- Al₂Ti₂O₇ (C2/m, monoclinic): DFT (PBEsol) cell volume 250.5 Å³, number of formula units Z 2
- Na2UB2O7 (C2/c): DFT (r2SCAN) cell volume (48 atoms) 595.7 Å³, volume per atom 12.41 Å³
- nickel monosilicide (Pmmn, orthorhombic): TPSS cell volume 45.16 Å³, number of formula units Z 2
- LaY₃Rh₃PtSbTe₃ (R3m, rhombohedral): r2SCAN+rVV10 cell volume (hexagonal axes) 851.0 Å³, number of formula units Z 3
- HgPbSe₂ (P3m1, trigonal): PBE+D3 cell volume 135.6 Å³, number of atoms in the cell 4
- KAuTe (P-6m2): DFT (PBE) cell volume (Z = 1) 99.21 Å³
- In₂Ga₂TeS₃ (R3m, rhombohedral): MACE-MPA-0+D3(BJ) (machine-learned potential) cell volume (hexagonal axes) 613.6 Å³, number of atoms in the cell 24
- NbNi2 (I4/mmm): vdW-DF3-opt1 cell volume 77.19 Å³, number of formula units Z 2
- MoPt₄ (I4/m, tetragonal): DFT (r2SCAN) cell volume 152.3 Å³, number of atoms in the cell 10
- WFeSi (F-43m, cubic): DFT (r2SCAN) cell volume 167.4 Å³, number of formula units Z 4
- Pd₈AgSb₂ (Immm, orthorhombic): DFT (r2SCAN) cell volume (22 atoms) 365.4 Å³
- W₃Te₂S₁₂ (P1, triclinic): r2SCAN+D4 cell volume (17 atoms) 419.7 Å³
- Sr2ZrHfO6 (C2/m): DFT (PBE) cell volume 281.7 Å³, number of atoms in the cell 20, volume per atom 14.08 Å³
- Zr₃W (Pm-3n, cubic): DFT (LDA) cell volume 155.3 Å³, number of formula units Z 2
- Ti₄C₂AsSe (P-6m2, hexagonal): GAM cell volume 106.2 Å³, number of formula units Z 1, volume per atom 13.28 Å³
- cubic plumbous fluoride: vdW-DF3-opt2 cell volume (Z = 4) 209.3 Å³, volume per atom 17.44 Å³
- Sn₅SSe₄ (C2/m, monoclinic): SevenNet-0 (machine-learned potential) cell volume 544.9 Å³, number of formula units Z 2, volume per atom 27.24 Å³
- SrMgAgAl2 (Imm2): PET-OMat-S (machine-learned potential) cell volume 237.3 Å³, number of formula units Z 2
- RhCo₅ (P-62m, hexagonal): DFT (PBEsol) cell volume (6 atoms) 66.06 Å³
- K2PbHfTe4 (P2/m): r2SCAN+rVV10 cell volume 276.0 Å³, number of atoms in the cell 8
- Ir₂SiS₃ (P2₁, monoclinic): hybrid DFT (HSE06) cell volume (Z = 2) 182.0 Å³, volume per atom 15.17 Å³
- FePI (Pmn2₁, orthorhombic): DFT (r2SCAN) cell volume 109.5 Å³, number of formula units Z 2
- Nb₂GeSTe (P3m1, trigonal): rev-vdW-DF2 cell volume 107.6 Å³, number of atoms in the cell 5
- H₄POBr (Cm, monoclinic): r2SCAN+D4 cell volume 212.2 Å³, number of formula units Z 2